First-principles data

CuGaSiTe4 (space group Pc) by r²SCAN+rVV10 -> density 5.59 g/cm³, energy above competing phases 9 meV/atom, cohesive energy 3.35 eV/atom; vs experiment: CuGaSiTe4 (tetragonal): density = 5.25 g/cm³ (calculated from X-ray cell)
MoS2 (space group P-6m2) by r²SCAN+rVV10 (remark: elastically unstable) -> density 4.48 g/cm³; vs experiment: MoS2 (hexagonal, P63/mmc): density = 5060 kg/m³ (298 K)
SnSiTe3 (space group P-31m) by DFT-r2SCAN -> density 5.32 g/cm³, energy above competing phases -19 meV/atom, cohesive energy 3.13 eV/atom, states at Fermi level 0.41 per eV per atom
Ni2Pd2Au3In2 (space group P1), P1 order by DFT-r2SCAN -> density 13.38 g/cm³, mean distance to the nearest neighbour 2.697 Å, lattice constant a 4.653 Å, lattice constant b 7.488 Å, lattice constant c 8.932 Å
GeSbTe glass (atomic ratio Ge:Sb:Te = 12:48:40) by r²SCAN+rVV10 (remark: a learned potential made the glass) -> density 5.892 g/cm³, Young's modulus 25.650 GPa, mean coordination 2.884, mean bond length 2.840 Å, formation energy 0.060 eV/atom
Ba2PdAu3Zn4 (space group P-4m2) by DFT-r2SCAN -> density 9.22 g/cm³
Ca2ZrO4 (space group Pbam) by DFT-r2SCAN -> density 4.22 g/cm³, energy above competing phases -7 meV/atom, cohesive energy 6.53 eV/atom
Pd5Cu3 (space group P6_3/mcm) by DFT-r2SCAN -> density 10.64 g/cm³, mean distance to the nearest neighbour 2.524 Å, lattice constant a 7.211 Å, lattice constant c 5.007 Å, shortest distance from Pd to another atom 2.504 Å
Te2S3 (space group I4/mmm) by r²SCAN+rVV10 -> density 4.60 g/cm³, energy above competing phases 271 meV/atom, cohesive energy 2.58 eV/atom, states at Fermi level 0.47 per eV per atom
Zn2Se3O8 (space group C2/c) by DFT-r2SCAN (remark: elastically unstable) -> density 4.34 g/cm³
Fe5AlSi4 (space group C2/m) by DFT-r2SCAN -> density 6.74 g/cm³, energy above competing phases -1 meV/atom, cohesive energy 4.86 eV/atom, states at Fermi level 0.17 per eV per atom
MnCo2Pb (space group Fm-3m), -1.5% uniaxial strain along [001] by DFT-PBEsol -> density 11.71 g/cm³, mean distance to the nearest neighbour 2.597 Å, shortest distance from Co to its first shell of neighbours 2.597 Å, longest distance from Co to its first shell of neighbours 2.597 Å, mean transverse strain 0.603 %
Sn2HfH8 (space group C2/m) by rev-vdW-DF2 -> density 5.685 g/cm³, mean distance to the nearest neighbour 2.001 Å, lattice constant a 9.610 Å, lattice constant b 7.211 Å, lattice constant c 3.574 Å, β of the conventional cell 90.11 °
amorphous Ta74Nb6Te20 oxide by r²SCAN+rVV10 (remark: a learned potential made the glass) -> density 6.990 g/cm³, Young's modulus 83.685 GPa, mean coordination of the cations 5.344, mean bond length 1.956 Å, formation energy -2.673 eV/atom
Ba2Zn(BO3)2 (space group R-3m) by DFT-r2SCAN (remark: elastically unstable) -> density 5.53 g/cm³
Ag2HfO3 (space group R3c) by DFT-r2SCAN -> density 8.17 g/cm³, energy above competing phases 31 meV/atom, cohesive energy 5.38 eV/atom